## ThB4 (P4/mbm)
r²SCAN results
unit cell volume (20 atoms): 217.2 Å³

## GaAlNAs (P3m1)
GGA-PBEsol results
unit-cell volume (Z = 1): 65.77 Å³

## YScGa2O6 (P-3)
GGA-PBEsol results
volume of the unit cell: 345.1 Å³
number of atoms in the cell: 30

## HfO2 (Pbcn)
PET-OMAD-S (machine-learned potential) results
conventional cell volume (12 atoms): 144.3 Å³

## K2LiWCl6 (Fm-3m)
r2SCAN+rVV10 results
unit cell volume (Z = 4): 956.8 Å³

## IrIn2 (Fm-3m)
HSE06 results
cell volume V: 255.9 Å³
number of formula units Z: 4
volume per atom: 21.33 Å³

## ScSe3 (Cmcm)
rev-vdW-DF2 results
unit cell volume (16 atoms): 338.8 Å³

## Hf3ZrTi2Au3Cu3 (Cmm2)
BEEF-vdW results
volume of the unit cell: 427.5 Å³
number of atoms in the cell: 24

## HfMn2Zn3 (P4/mmm)
LDA results
remark: not the ground state
unit cell volume: 81.09 Å³
number of formula units Z: 1
volume per atom: 13.52 Å³

## NbAl2C3 (P-3m1)
r2SCAN+rVV10 results
unit-cell volume (Z = 3): 201.1 Å³

## defect chalcopyrite ZnGa2Se4
GGA-PBE results
cell volume (14 atoms): 350.7 Å³

## Sn3N4 (P31c)
MACE-MPA-0 (machine-learned potential) results
volume of the conventional unit cell: 483.6 Å³
number of atoms in the cell: 28

## Zn4S3Se (P3m1)
PET-MAD-S 1.6 (machine-learned potential) results
cell volume: 162.9 Å³
number of formula units Z: 1
volume per atom: 20.36 Å³

## Cs2ScAlTe4 (C2)
LC-ωPBE results
cell volume V: 692.6 Å³
number of atoms in the cell: 16
volume per atom: 43.29 Å³

## NbHf3O8 (C222)
GGA-PBEsol results
cell volume (24 atoms): 325.5 Å³

## NbMo (Pm-3m)
MACE-MPA-0 (machine-learned potential) results
cell volume V (Z = 1): 33.80 Å³

## SmHfSi (I4/mmm)
GGA-PBE results
unit-cell volume: 286.5 Å³
number of atoms in the cell: 12

## Bi11Sb (Pm)
r2SCAN+D4 results
cell volume V (12 atoms): 427.0 Å³
volume per atom: 35.58 Å³

## CaZn2As2 (P-3m1)
GGA-PBE results
unit cell volume: 107.1 Å³
number of formula units Z: 1

## SnC (Fm-3m)
r2SCAN+rVV10 results
volume of the conventional unit cell: 106.5 Å³
number of formula units Z: 4

## MnFe2Sn2O7(OH)3 (Pmn21)
r²SCAN results
cell volume V: 344.2 Å³
number of formula units Z: 2

## Lu4BiP3 (I4/mmm)
r2SCAN+rVV10 results
unit cell volume: 367.7 Å³
number of formula units Z: 2

## La3Ru2Cu4 (C2/m)
r²SCAN results
unit cell volume (18 atoms): 373.7 Å³

## LaAlO3 (I4/mcm)
GGA-PBE results
volume of the unit cell (20 atoms): 222.7 Å³